DFT results

KSr$_2$SbS$_4$ (space group Cm)
functional: r²SCAN+rVV10
cell volume (Z = 2): 445.4 Å³

AgAuNi$_2$In$_8$ (space group P422)
functional: GGA-PBEsol
cell volume (12 atoms): 237.6 Å³

InSc$_3$N$_4$ (space group Imm2)
functional: GGA-PBEsol
cell volume: 216.7 Å³
number of formula units Z: 2

Na$_5$AcO$_4$ (space group C2/m)
functional: r2SCAN meta-GGA
cell volume: 293.4 Å³
number of formula units Z: 2

NbWMoSi$_6$ (space group Fmm2)
functional: MACE-MPA-0 (machine-learned potential)
cell volume (36 atoms): 495.7 Å³

Cs4I3Br (space group Pm-3m)
functional: GGA-PBEsol
cell volume (8 atoms): 430.9 Å³

Cd$_2$SnSe$_3$ (space group P$\bar{3}$m1)
functional: r2SCAN meta-GGA
cell volume: 146.6 Å³
number of formula units Z: 1

TiO$_2$ (space group P4$_1$2$_1$2)
functional: GGA-PBEsol
cell volume (12 atoms): 290.4 Å³

HgZn$_4$Se$_4$Te (space group Imm2)
functional: PET-OMAD-S+D3(BJ) (machine-learned potential)
cell volume: 476.9 Å³
number of atoms in the cell: 20

SnSi$_6$C$_7$ (space group Imm2)
functional: GGA-PBEsol
cell volume (28 atoms): 308.7 Å³
volume per atom: 11.03 Å³

MnGa$_2$O$_4$ (space group Fd$\bar{3}$m)
functional: GGA-PBEsol
remark: not the ground state
cell volume (Z = 8): 601.9 Å³

WO$_2$ (space group R3m)
functional: r²SCAN+D3(BJ)
cell volume (hexagonal axes, 9 atoms): 102.9 Å³
volume per atom: 11.43 Å³

HfZrNi$_2$Ge$_2$ (space group Pmn2$_1$)
functional: r2SCAN meta-GGA
cell volume: 183.7 Å³
number of atoms in the cell: 12

BaSrMoWO$_8$ (space group I$\bar{4}$m2)
functional: LDA+U
cell volume (24 atoms): 409.4 Å³

InGaScP$_3$ (space group P6$_3$mc)
functional: GAM
cell volume (Z = 2): 294.0 Å³

Sr3Mn2UO9 (space group P-3m1)
functional: r²SCAN+U
cell volume: 198.2 Å³
number of atoms in the cell: 15
volume per atom: 13.21 Å³